DFT results

the RPA on the bulk modulus (on r²SCAN's orbitals) predicts that ScMg2Al in F-43m has a bulk modulus by the RPA of 57.6 GPa.